Simulation summary

Calculations on Al2Se3S2 in Cm (+2% uniaxial strain along [010]) with HSE06 yield an a of 10.37 Å, a b of 6.349 Å, a unit-cell parameter c of 7.301 Å, a volumetric mass density of 3.440 g/cm^3, a mean nearest-neighbour (NN) spacing of 2.338 Å and a shortest Se–neighbor distance in the first coordination shell of 2.452 Å.